Simulation summary

Cu2ScZn10 (space group No. 69)
functional: r²SCAN
elastic constant (C44): 79.0 GPa
elastic constant (C55): 43.9 GPa
elastic constant (C66): 52.1 GPa

Sc6Zn5Ge (space group Cmmm)
functional: r²SCAN
interband ε2 (0.5 eV): 22
interband ε2 (0.75 eV): 7.2
interband ε2 (1 eV): 11
interband ε2 (1.25 eV): 21
interband ε2 (1.5 eV): 27
interband ε2 (2 eV): 21

NbRu3B (space group Pm-3m)
functional: PBEsol
lowest optical phonon at the zone centre (negative if imaginary): 95.11 cm⁻¹

iridium trifluoride (IrF3) (space group No. 167)
functional: r2SCAN + spin-orbit coupling
remark: The undoped crystal's own electrons and holes change the coefficient by 10 μV/K or more up to 10¹⁸ per cm³ at 900 K, and the second set's often at heavier doping and lower temperature too. Those values hang on the gap, and on giving electrons and holes the same relaxation time. r2SCAN usually makes a gap too narrow. HSE06 gives these bands a gap of 3.11 eV
undoped conductivity over relaxation time (900 K): 0.0011 ×10¹⁸ per Ω m s

CaCl9Rb3Sr2 (space group No. 164)
functional: r2SCAN+rVV10
energy above hull: 74 meV/atom
cohesive energy: 3.96 eV/atom
density: 2.61 g/cm³

double perovskite CaFeO6Ti2
functional: r2SCAN+U shifted to the HSE06 gap
refractive index at long wavelengths: 2.37
electronic permittivity: 5.64
refractive index at 589 nm: 2.57
birefringence at long wavelengths: 0.012
birefringence at 589 nm: 0.049
onset of direct absorption at 1 per μm: 2.23 eV

In2Li2Se6Si (space group No. 9), Cr dopant on a Li site (Cr_Li), site at 0 0.1 0, multiplicity 4, Wyckoff letter a
functional: r2SCAN+rVV10 with HSE06 band edges
zero phonon line (hole capture at charge 0): 1.71 eV
relaxation energy (hole capture at charge 0): 0.26 eV
mean phonon energy (hole capture at charge 0): 24 meV
lower bound on the Huang Rhys factor (hole capture at charge 0): 10.8
classical barrier to nonradiative capture (hole capture at charge 0): 2.00 eV
emission peak if radiative (hole capture at charge 0): 1.45 eV

O4PdZn2 (space group No. 91), for T = 600 K
functional: r²SCAN
frequency below which heat is carried (50%): 51 cm-1
frequency below which heat is carried (90%): 95 cm-1